Simulation summary

r2SCAN+rVV10 shifted to the HSE06 gap predicts that C30H18F4 [No. 2] has a refractive index n (λ → ∞) of 2.05, an ε_inf of 4.21, a refractive index at 589 nm of 2.68, a static electronic birefringence of 0.753, a 589 nm birefringence of 1.946 and an absorption threshold for vertical transitions at α = 1 μm⁻¹ of 2.22 eV.

r2SCAN shifted to the HSE06 gap predicts that Li3Mg2RuO6 [C2/m] has a refractive index n (λ → ∞) of 2.11, an ε_inf of 4.45, a refractive index at 589 nm of 2.23, a static electronic birefringence of 0.109, a 589 nm birefringence of 0.149 and a V_d of 10.

r2SCAN shifted to the HSE06 gap gives Ba3Lu2WO9 [P-3m1] a refractive index n (λ → ∞) of 2.05, an ε_inf of 4.22, a refractive index at 589 nm of 2.10, a static electronic birefringence of 0.003, a 589 nm birefringence of 0.004 and a V_d of 29.

r2SCAN shifted to the HSE06 gap gives AcSbF8 [No. 11] a refractive index n (λ → ∞) of 1.46, an ε_inf of 2.15, a refractive index at 589 nm of 1.47, a static electronic birefringence of 0.018, a 589 nm birefringence of 0.019 and a V_d of 84.

r2SCAN+rVV10 shifted to the HSE06 gap predicts that TlUTe2Cl [No. 11] has a refractive index n (λ → ∞) of 2.64, an ε_inf of 6.95, a refractive index at 589 nm of 2.90, a static electronic birefringence of 0.422, a 589 nm birefringence of 0.455 and an absorption threshold for vertical transitions at α = 1 μm⁻¹ of 1.82 eV.

r2SCAN+rVV10 shifted to the HSE06 gap predicts that LaI3 [No. 63] has a refractive index n (λ → ∞) of 2.28, an ε_inf of 5.19, a refractive index at 589 nm of 2.41, a static electronic birefringence of 0.106, a 589 nm birefringence of 0.131 and a V_d of 13.

r2SCAN shifted to the HSE06 gap gives NaVIO6 [No. 149] a refractive index n (λ → ∞) of 2.00, an ε_inf of 3.98, a refractive index at 589 nm of 2.08, a static electronic birefringence of 0.262, a 589 nm birefringence of 0.335 and a V_d of 11.

r2SCAN+U shifted to the HSE06 gap gives CrPaRuO6 [No. 163] a refractive index n (λ → ∞) of 2.79, an ε_inf of 7.78, a static electronic birefringence of 0.116, a 589 nm birefringence of 0.725 and an absorption threshold for vertical transitions at α = 1 μm⁻¹ of 1.69 eV.

r2SCAN shifted to the HSE06 gap gives Mg3MoN4 [No. 31] a refractive index n (λ → ∞) of 2.28, an ε_inf of 5.20, a refractive index at 589 nm of 2.37, a static electronic birefringence of 0.028, a 589 nm birefringence of 0.032 and a V_d of 19.

r2SCAN shifted to the HSE06 gap predicts that CaMnSe2 [P-3m1] has a refractive index n (λ → ∞) of 2.49, an ε_inf of 6.18, a refractive index at 589 nm of 2.65, a static electronic birefringence of 0.021, a 589 nm birefringence of 0.020 and a V_d of 11.

r2SCAN+rVV10 shifted to the HSE06 gap gives LiTlSm2S4 [No. 63] a refractive index n (λ → ∞) of 2.46, an ε_inf of 6.05, a refractive index at 589 nm of 2.63, a static electronic birefringence of 0.051, a 589 nm birefringence of 0.063 and an absorption threshold for vertical transitions at α = 1 μm⁻¹ of 2.50 eV.

r2SCAN shifted to the HSE06 gap gives RaPdO2 [Cmcm] a refractive index n (λ → ∞) of 2.19, an ε_inf of 4.80, a refractive index at 589 nm of 2.31, a static electronic birefringence of 0.291, a 589 nm birefringence of 0.407 and an absorption threshold for vertical transitions at α = 1 μm⁻¹ of 2.71 eV.

r2SCAN+rVV10 shifted to the HSE06 gap gives C30H26F8S2 [P-1] a refractive index n (λ → ∞) of 1.83, an ε_inf of 3.36, a refractive index at 589 nm of 1.92, a static electronic birefringence of 0.491, a 589 nm birefringence of 0.617 and a V_d of 10.

r2SCAN+rVV10 shifted to the HSE06 gap gives C26H28N6O4S2 [No. 2] a refractive index n (λ → ∞) of 1.81, an ε_inf of 3.27, a refractive index at 589 nm of 1.87, a static electronic birefringence of 0.327, a 589 nm birefringence of 0.377 and a V_d of 18.

r2SCAN shifted to the HSE06 gap predicts that KEuMo2O8 [No. 2] has a refractive index n (λ → ∞) of 1.96, an ε_inf of 3.84, a refractive index at 589 nm of 2.01, a static electronic birefringence of 0.031, a 589 nm birefringence of 0.031 and a V_d of 19.

r2SCAN shifted to the HSE06 gap gives Li2Ti2CoIrSi2 [P-4m2] a refractive index n (λ → ∞) of 4.08, an ε_inf of 16.7, a refractive index at 589 nm of 5.52, a static electronic birefringence of 0.026, a 589 nm birefringence of 0.050 and an absorption threshold for vertical transitions at α = 1 μm⁻¹ of 2.03 eV.